Simulation summary

We ran DFT (PBEsol) on Cd4SnSe2Te3 in R3m and found that its unit-cell volume (hexagonal axes) is 770.3 Å³, its number of formula units Z is 3 and its volume per atom is 25.68 Å³.
We ran r2SCAN meta-GGA on Ir2Ni in No. 8 and found that its unit-cell volume is 159.5 Å³ and its number of formula units Z is 4.
When Ca6MoWO12 in R-3 is calculated with r2SCAN meta-GGA, the unit-cell volume (hexagonal axes, 60 atoms) is 837.5 Å³ and the volume per atom is 13.96 Å³.
When TcCs3O4 in No. 121 is calculated with SG4, the unit-cell volume (Z = 2) is 381.4 Å³.
When GaCuCa in No. 44 is calculated with r2SCAN meta-GGA, the unit-cell volume (36 atoms) is 697.7 Å³ and the volume per atom is 19.38 Å³.
When Sn4S5 in I4/m is calculated with PBEsol+D3(BJ), the unit-cell volume is 412.4 Å³ and the number of formula units Z is 2.
We ran r2SCAN meta-GGA on In2Sb in No. 194 and found that its unit-cell volume (6 atoms) is 163.4 Å³ and its volume per atom is 27.23 Å³.
We ran DFT (PBEsol) on AlGaBiInSb4 in No. 40 and found that its unit-cell volume (32 atoms) is 1076 Å³.
We ran DFT (PBEsol) on Sr4Te3Se in No. 221 and found that its unit-cell volume (8 atoms) is 277.7 Å³ and its volume per atom is 34.71 Å³.
When HgZnS2 in No. 31 is calculated with r²SCAN+D3(BJ)-ATM, the unit-cell volume (8 atoms) is 180.5 Å³.
When InTlF6 in No. 148 is calculated with DFT (PBEsol), the unit-cell volume (hexagonal axes, 24 atoms) is 367.0 Å³.
When InBa3O3N in No. 160 is calculated with r²SCAN+rVV10, the unit-cell volume (hexagonal axes, 24 atoms) is 458.9 Å³ and the volume per atom is 19.12 Å³.
We ran PET-OMAD-S (machine-learned potential) on In7Pb2 in P-31m and found that its unit-cell volume is 240.5 Å³ and its number of formula units Z is 1.
When Sn2Pb7 in No. 162 is calculated with PET-MAD-S 1.6 (machine-learned potential), the unit-cell volume (9 atoms) is 275.7 Å³ and the volume per atom is 30.64 Å³.
When scheelite-type TcAgO4 is calculated with r2SCAN meta-GGA, the unit-cell volume (Z = 4) is 324.7 Å³.
We ran SCAN on AuCu3-type YIn3 in Pm-3m and found that its unit-cell volume is 96.66 Å³ and its number of atoms in the cell is 4.
When Au4SrS3 in No. 11 is calculated with r2SCAN meta-GGA, the unit-cell volume (16 atoms) is 377.8 Å³.
We ran rMS-RPBEl on Ta2ZrHfSi2 in No. 8 and found that its unit-cell volume is 207.6 Å³ and its number of formula units Z is 2.
When MnHg3O2F6 in No. 166 is calculated with r²SCAN+U+rVV10, the unit-cell volume (hexagonal axes, 36 atoms) is 498.2 Å³.
When Ga2MgTe2S2 in No. 166 is calculated with HSE06+D3, the unit-cell volume (hexagonal axes, 21 atoms) is 518.7 Å³ and the volume per atom is 24.70 Å³.
When Al32Sb16AsP15 in No. 82 is calculated with HSEsol, the unit-cell volume is 3092 Å³ and the number of atoms in the cell is 128.
We ran PET-MAD-S 1.6 (machine-learned potential) on PtCu3 in Pm-3m and found that its unit-cell volume (4 atoms) is 50.05 Å³.
We ran DFT (PBEsol) on BaBiO2Cl in Cmcm and found that its unit-cell volume (Z = 4) is 427.5 Å³.
When Au2BaGeSe4 in No. 23 is calculated with PET-MAD-S 1.6 (machine-learned potential), the unit-cell volume is 447.4 Å³ and the number of atoms in the cell is 16.